Calculated properties

1. NiAu2In2 (space group P-3m1): PBEsol+DMFT electronic heat capacity coefficient γ 13.940 mJ/(mol K²)